When DyHg2Sn (P4/mmm) is calculated with DFT (r2SCAN), the cell volume V (Z = 1) is 95.24 Å³.

We ran DFT (r2SCAN) on CaMgPb (Pnma) and found that its cell volume V (Z = 4) is 331.7 Å³.

We ran vdW-DF-C09 on BaAl2SnO6 (P4/mmm) and found that its cell volume V is 109.1 Å³, its number of formula units Z is 1 and its volume per atom is 10.91 Å³.

When KCuO (I4/mmm) is calculated with PET-OMAD-S (machine-learned potential), the cell volume V (24 atoms) is 462.0 Å³.

When CsLaS2 (R3m) is calculated with hybrid DFT (HSE06), the cell volume V (hexagonal axes, Z = 3) is 394.0 Å³ and the volume per atom is 32.83 Å³.

We ran DFT (PBEsol) on ordered Ga0.75Al0.25As (Cc) and found that its cell volume V is 736.1 Å³, its number of atoms in the cell is 32 and its volume per atom is 23.00 Å³.

We ran r²SCAN+D3(BJ) on ScOCl (Pmmn) and found that its cell volume V (6 atoms) is 110.5 Å³ and its volume per atom is 18.42 Å³.

When ScNiIr (Imma) is calculated with DFT (r2SCAN), the cell volume V (12 atoms) is 179.0 Å³.

When Pt7Au (Fm-3m) is calculated with EAM (force field), the cell volume V (32 atoms) is 489.2 Å³.

We ran DFT (PBEsol) on Mn6PtNi (P4/mmm) and found that its cell volume V is 87.77 Å³, its number of formula units Z is 1 and its volume per atom is 10.97 Å³.

We ran DFT-LDA on Bi4Te3S3 (Pmn21) and found that its cell volume V is 604.5 Å³, its number of formula units Z is 2 and its volume per atom is 30.22 Å³.

We ran SOGGA on Ba2Zn2Al (C2/m) and found that its cell volume V is 281.9 Å³ and its number of formula units Z is 2.

When Ba4Cr2S4I5 (I4/m) is calculated with r²SCAN+rVV10, the cell volume V is 984.3 Å³ and the number of atoms in the cell is 30.

When NbKrF7 (P2_1/c) is calculated with r²SCAN+rVV10, the cell volume V is 573.8 Å³, the number of formula units Z is 4 and the volume per atom is 15.94 Å³.

We ran optB88-vdW on IrCuGaAl (Cmme) and found that its cell volume V (Z = 4) is 220.9 Å³.

We ran hybrid DFT (HSE06) on HfV2Al4 (I4/mmm) and found that its cell volume V is 216.6 Å³, its number of atoms in the cell is 14 and its volume per atom is 15.47 Å³.

When Pt3Al (Pm-3m) is calculated with MEAM (force field), the cell volume V (Z = 1) is 57.94 Å³.

We ran r²SCAN+rVV10 on C12H24Si3 (Fdd2) and found that its cell volume V (312 atoms) is 3201 Å³.

When Ba2Cu2SSe2 (P-1) is calculated with hybrid DFT (HSE06), the cell volume V is 172.8 Å³, the number of formula units Z is 1 and the volume per atom is 24.68 Å³.

We ran DFT (PBE) on LaFeO3 (R3m) and found that its cell volume V (hexagonal axes, Z = 3) is 186.2 Å³ and its volume per atom is 12.41 Å³.

When AlTi15O32 (C2) is calculated with r²SCAN+U, the cell volume V is 1092 Å³ and the number of formula units Z is 2.

When Fe2Ni (I4/mmm) is calculated with DFT (PBE), the cell volume V is 69.24 Å³ and the number of formula units Z is 2.

When MoO (P-3m1) is calculated with DFT (r2SCAN), the cell volume V is 51.68 Å³, the number of atoms in the cell is 4 and the volume per atom is 12.92 Å³.

We ran DFT (PBE) on Ca3BrCl2F3 (C2/m) and found that its cell volume V (36 atoms) is 753.8 Å³.